* monoclinic Mn2Ti2F15 in P2_1: r²SCAN+U+rVV10 (remark: the magnetic order is undecided) largest atomic magnetic moment 3.26 Bohr magnetons, μ0M 0.32 T, energy by which FM order is favored over the best competing order 0.0 meV per magnetic atom